Simulation summary

At the r²SCAN+rVV10 level, CsRbPtGe [P3m1] shows a volume of the conventional unit cell (Z = 1) of 147.1 Å³. At the PET-OMat-S (machine-learned potential) level, Cd₃SnZnTe₅ [R3m] shows a conventional cell volume (hexagonal axes) of 857.4 Å³ and a number of atoms in the cell of 30. At the r2SCAN level, Ba₂Te₃O₁₀ [C2/m] shows a cell volume V (60 atoms) of 897.0 Å³. At the r²SCAN+rVV10 level, AgCdBeBS₄ [I4̄] shows a unit-cell volume of 278.1 Å³, a number of atoms in the cell of 16 and a volume per atom of 17.38 Å³. According to r²SCAN+rVV10, Sr₂PdAu₃Sb₄ [P4̄m2] has a volume of the unit cell (Z = 1) of 248.6 Å³. According to SevenNet-0 (machine-learned potential), RbSmSe₂ [R3̄m] has a volume of the unit cell (hexagonal axes) of 391.8 Å³, a number of atoms in the cell of 12 and a volume per atom of 32.65 Å³. According to PET-OMat-S (machine-learned potential), AuGaPAs [Pmm2] has a unit-cell volume (4 atoms) of 90.28 Å³. According to r2SCAN, KTlZn₂Bi₂ [P3̄m1] has a volume of the unit cell (6 atoms) of 193.0 Å³. At the PBEsol level, IrB (iridium monoboride) [P6̄m2] shows a volume of the conventional unit cell of 21.28 Å³, a number of atoms in the cell of 2 and a volume per atom of 10.64 Å³. At the r²SCAN+U level, ZnFeSi₄O₁₀ [P4/ncc] shows a cell volume of 772.5 Å³ and a number of formula units Z of 4. According to r2SCAN, KNaS [P4/nmm] has a conventional cell volume of 154.6 Å³, a number of atoms in the cell of 6 and a volume per atom of 25.77 Å³. According to r²SCAN+rVV10, Pb₂ZrO₅ [P2₁2₁2₁] has a unit cell volume of 455.0 Å³ and a number of formula units Z of 4.